Simulation summary

BaLu2O3 in #164 was studied in HSE06 hybrid DFT, where its volume of the conventional unit cell (Z = 1) equals 93.95 Å³.